Compound; Symmetry; Theory; Spin wave stiffness [meV Å²]; Exchange stiffness [pJ/m]
monoclinic NiPaRbTe4; P21/m; r²SCAN; 185; 0.09